Calculated properties

At the r2SCAN level, a (210) slab of CuHfZr [Fmmm] shows a vacuum work function of 3.8 eV.

At the r2SCAN level, a (011) slab of La3Mn4Sn4 [Immm] shows a vacuum work function of 3.1 eV.

At the r2SCAN+rVV10 level, the (110) surface of YBiTe [P4/nmm] shows a vacuum work function of 4.0 eV.

At the PBEsol level, a (010) slab of Ge4ScZr [Amm2] (3.8 Å film) (remark: doubtful) shows a vacuum work function of 4.5 eV.

At the r2SCAN level, a (001) slab of β-FeHTi [Pmma] (terminated by half a plane of H, with Ti beneath) shows a vacuum work function of 4.2 eV.

According to r2SCAN, a (10-11) slab of Ag2Cr3NiSe8 [R-3m] (Cr-terminated, with Ag beneath) has a vacuum work function of 3.7 eV.

According to r2SCAN, a (001) slab of GeNiPd [P4/nmm] (Pd-terminated, with Ge beneath) has a vacuum work function of 4.4 eV.

According to r2SCAN, the (001) surface of CaNbO3 [Pnma] (ending in 2 O over O) has a vacuum work function of 2.8 eV.

At the TM level, a thin (110)-oriented layer of AuCa3Pd2 (about 7 Å thick) shows a vacuum work function of 3.2 eV.

At the r2SCAN level, the (10-12) surface of Sc3As2S [P-3m1] (ending in Sc3As2S over Sc3As2S) shows a vacuum work function of 3.4 eV.

According to r2SCAN, the (110) surface of NbCr [Pm-3m] (10.8 Å film) has a vacuum work function of 4.6 eV.

According to r2SCAN, a (100) slab of Ca2NSbZn [P4/mmm] (CaZnN-terminated, with CaSb beneath) has a vacuum work function of 2.6 eV.

According to r2SCAN, a (110) slab of Al8Fe4Zr [I4/mmm] (terminated by half a plane of Fe, with 2 Al beneath) has a vacuum work function of 4.2 eV.

According to r2SCAN, a (010) slab of Dy2Mo3Si4 [P2_1/c] (DyMo-terminated, with Si beneath) has a vacuum work function of 3.3 eV.

At the r2SCAN level, a (10-11) slab of Mo2Nb2V3 [R-3m] (7.5 Å film) shows a vacuum work function of 3.7 eV.

According to r2SCAN, a (110) slab of Pt2ScY [Fm-3m] (9.5 Å film) has a vacuum work function of 3.3 eV.

At the r2SCAN level, a (0001) slab of FeMn3S6 [R-3] shows a vacuum work function of 4.8 eV.

According to PBEsol, a (101) slab of NiPd5 [P4/mmm] (5.3 Å film) has a vacuum work function of 5.1 eV.

According to r2SCAN, a (0001) slab of EuGeZn [P6_3/mmc] (terminated by half a plane of Eu, with ZnGe beneath) has a vacuum work function of 2.0 eV.

At the PBEsol level, a thin (110)-oriented layer of MgNi2Zr (about 9 Å thick, with Zn for the outermost Mg) shows a vacuum work function of 4.0 eV.

According to r2SCAN, a (101) slab of Ge2SrZn2 [I4/mmm] (Sr-terminated, with Zn beneath) has a vacuum work function of 2.3 eV.

According to r2SCAN+rVV10, a (001) slab of BCaFe [P4/nmm] has a vacuum work function of 3.4 eV.

According to r2SCAN, a (110) slab of CRh3Sc [Pm-3m] (terminated by 2 Rh, with ScRhC beneath) has a vacuum work function of 4.0 eV.

At the r2SCAN level, the (130) surface of Cu3Sn [Cmcm] (ending in Cu over half a plane of Sn and 2 Cu) shows a vacuum work function of 4.5 eV.